r²SCAN run on In3GaAl4As8 (Pm) finished: volume of the conventional unit cell (16 atoms) = 397.6 Å³